Simulation summary

| formula | space group | functional | Curie temperature [K] | mean field temperature [K] | Curie Weiss temperature [K] | magnon bandwidth [meV] | observed |
|---|---|---|---|---|---|---|---|
| LaAg3Ti4O12 | Im-3 | r²SCAN | 82 | 94 | 94 | 99 | - |
| rhombohedral perovskite LaNiO3 | - | r²SCAN | 396 | 723 | 696 | 1040 | Curie-Weiss temperature -1780 K (perovskite, metallic, weakly temperature-dependent susceptibility) |
| ScTaSn | P4/nmm | r²SCAN | 72 | 122 | 122 | 229 | - |
| Ni2IrCu | Cmmm | r²SCAN | 179 | 234 | 226 | 523 | - |